Computed values

Compound	Space group	Method	Remark	Result
Co2Zn11	I-43m	SevenNet-l3i5 (machine-learned potential)	-	conventional cell volume 721.3 Å³; number of atoms in the cell 52
iron diantimonide	Pnnm, No. 58	GGA-PBE	-	cell volume 124.0 Å³; number of formula units Z 2; volume per atom 20.67 Å³
Fe₂Pt	P3̄m1, No. 164	r²SCAN	-	unit cell volume 80.61 Å³; number of atoms in the cell 6
AlB2-type MgB2	P6/mmm	GGA-PBEsol	-	cell volume (3 atoms) 28.45 Å³
LiAsF6	R-3	GGA-PBEsol	-	cell volume V (hexagonal axes, Z = 3) 339.6 Å³
Ti3Sn	Pm-3m	rev-vdW-DF2	-	volume of the unit cell 70.64 Å³; number of formula units Z 1
Al2CO	R-3m	HSE	-	unit cell volume (hexagonal axes, Z = 6) 236.6 Å³
Ag₂BiAsO₆	C2, No. 5	r²SCAN	-	unit cell volume 274.7 Å³; number of atoms in the cell 20
ScAlMgO₄	R3m, No. 160	SevenNet-0 (machine-learned potential)	-	unit-cell volume (hexagonal axes) 232.6 Å³; number of atoms in the cell 21; volume per atom 11.07 Å³
Cs₂ZnCl₅	P4/mmm, No. 123	HSE03	-	unit cell volume 265.6 Å³; number of atoms in the cell 8
Ba₂AuN	R3̄m, No. 166	GGA-PBEsol	-	volume of the conventional unit cell (hexagonal axes) 322.2 Å³; number of formula units Z 3; volume per atom 26.85 Å³
Zr₃ScAu₄	I4mm, No. 107	GGA-PBEsol	-	unit-cell volume (Z = 2) 308.3 Å³
EuNi2Ga	Pnma	PBE+U	-	volume of the unit cell (Z = 4) 285.8 Å³; volume per atom 17.86 Å³
Hf₂NO	R3̄m, No. 166	GGA-PBEsol	-	unit cell volume (hexagonal axes, 12 atoms) 136.5 Å³
Ti₂PtAl	P4/mmm, No. 123	r²SCAN	-	unit cell volume 63.34 Å³; number of atoms in the cell 4
Mo₂S₃Te	C2/m, No. 12	SevenNet-l3i5+D3(BJ) (machine-learned potential)	-	unit cell volume 459.3 Å³; number of formula units Z 4
CaYIr₂Ga	Imm2, No. 44	MACE-MPA-0 (machine-learned potential)	-	unit-cell volume 205.2 Å³; number of formula units Z 2
Ti₂Ta₅Mo	I4/mmm, No. 139	PET-OMAD-S (machine-learned potential)	-	unit-cell volume 270.2 Å³; number of formula units Z 2
CdZn₄S₅	R3m, No. 160	MACE-MPA-0 (machine-learned potential)	-	volume of the conventional unit cell (hexagonal axes) 640.0 Å³; number of formula units Z 3
Sr₃MgCoO₆	C2/c, No. 15	r2SCAN+U	-	unit cell volume 564.5 Å³; number of formula units Z 4
RbFe2P2	I4/mmm	r²SCAN	-	unit cell volume (Z = 2) 207.5 Å³
YAg₂Ga₂	I4/mmm, No. 139	mBEEF	-	volume of the unit cell (Z = 2) 195.7 Å³
Ge₉Si	R3m, No. 160	GFN1-xTB (tight binding)	-	cell volume (hexagonal axes) 723.4 Å³; number of formula units Z 3
AuPd	I4₁/amd, No. 141	DFT-LDA	-	unit cell volume (8 atoms) 123.0 Å³
molybdenum	Fd3̄m, No. 227	r²SCAN	-	unit-cell volume 390.7 Å³; number of atoms in the cell 24; volume per atom 16.28 Å³
DyNi₄P₂	P4₂/mnm, No. 136	r²SCAN	-	cell volume 177.5 Å³; number of atoms in the cell 14; volume per atom 12.68 Å³
LaBrI2	P21/m	r2SCAN+D3(BJ)	-	cell volume V (Z = 2) 290.1 Å³; volume per atom 36.26 Å³
Mo2Tc2C3	P-6m2	r²SCAN	-	unit cell volume 301.0 Å³; number of atoms in the cell 28
ordered Al₀.₅Ga₀.₅N	P4/mmm, No. 123	GGA-PBEsol	-	cell volume V (4 atoms) 35.50 Å³
AgTeSe4	P2/c	PET-OMAD-S (machine-learned potential)	doubtful: it relaxed to a cell whose proportions differ from the given one's by over 8%	unit cell volume 317.4 Å³; number of formula units Z 2
TiTaNbC₃	Imm2, No. 44	GGA-PBEsol	-	conventional cell volume 127.8 Å³; number of formula units Z 2
diiron trioxide	Imma, No. 74	r2SCAN+U	-	conventional cell volume (80 atoms) 880.8 Å³